{"formula": "Ba3NiZn3", "sg": "C2/m", "xc": "r2SCAN meta-GGA", "elastic constant C46 [GPa]": 2.0}
{"formula": "InSe (0001) (P6̄m2) covered by orthorhombic Ba₂ZnSb₂ (110)", "xc": "r²SCAN+rVV10", "ideal work of separation (W_sep) [J/m^2]": 0.341, "minimum interfacial distance [Å]": 3.30, "interface dipole Δ [eV]": -1.68}
{"formula": "BaMg₂F₆", "sg": "#123", "case": "at 300 kelvin", "xc": "r2SCAN meta-GGA", "50% thermal conductivity accumulation frequency at 100 nm grain size [cm^-1]": 90, "90% thermal conductivity accumulation frequency at 100 nm grain size [cm^-1]": 329}
{"formula": "Sc₃NiIr", "sg": "#59", "xc": "r2SCAN meta-GGA", "⟨q_Bader⟩(Sc) [e]": 1.44, "⟨q_Bader⟩(Ni) [e]": -1.70, "⟨q_Bader⟩(Ir) [e]": -2.62}
{"formula": "Ag2CdGaF8", "sg": "P2/m", "xc": "r2SCAN meta-GGA", "average spin moment per Ag atom including induced moments [μB]": 0.50}
{"formula": "zirconium diselenide (ZrSe₂)", "sg": "#166", "xc": "DFT-LDA", "C33 [GPa]": 40.50, "C44 [GPa]": 3.94, "polycrystalline Poisson's ratio ν (Hill average)": 0.303}
{"formula": "RbNdSe₂", "sg": "#166", "xc": "r²SCAN+rVV10", "ΔE(VB1–VB2) [eV]": 0.00}
{"formula": "HfPtGe", "sg": "#62", "case": "hole-type charge carriers", "xc": "r²SCAN + spin-orbit coupling", "remark": "The undoped crystal's own electrons and holes change the coefficient by 10 μV/K or more up to 10²⁰ per cm³ at 300 K, up to 10²¹ at 600 K and up to 10²¹ at 900 K, and the second set's often at heavier doping and lower temperature too. Those values, of which some even have their sign reversed, hang on the overlap, and on giving electrons and holes the same relaxation time. HSE06 gives these bands no gap", "thermoelectric power (TEP) at 600 K with doping of 1e+18 per cubic centimetre [uV/K]": -17, "thermoelectric power (TEP) at 600 K with doping of 1e+19 per cubic centimetre [uV/K]": -15, "thermoelectric power (TEP) at 600 K with doping of 1e+20 per cubic centimetre [uV/K]": 11, "thermoelectric power (TEP) at 600 K with doping of 1e+21 per cubic centimetre [uV/K]": 78}
{"formula": "hexacelsian (barium aluminosilicate)", "sg": "#147", "xc": "HSE06 hybrid DFT", "theoretical Eg^dir [eV]": 6.901}
{"formula": "zirconium disilicide (ZrSi₂)", "sg": "#63", "case": "+2.25% strain along [100], no Poisson relaxation", "xc": "r2SCAN meta-GGA", "strain energy [meV/atom]": 6.383, "stress along the uniaxial loading direction (positive for tension) [GPa]": 5.337}
{"formula": "BaS₃O₉", "sg": "#4", "xc": "r2SCAN meta-GGA", "powder d_eff [pm/V]": 0.91, "max. d_SHG (all polarizations parallel) [pm/V]": 1.66, "Miller's ratio [pm/V]": 0.304}
{"formula": "MgHgSe₂", "sg": "#156", "xc": "r²SCAN and r²SCAN+rVV10", "frequency of the highest polar LO mode [cm^-1]": 308}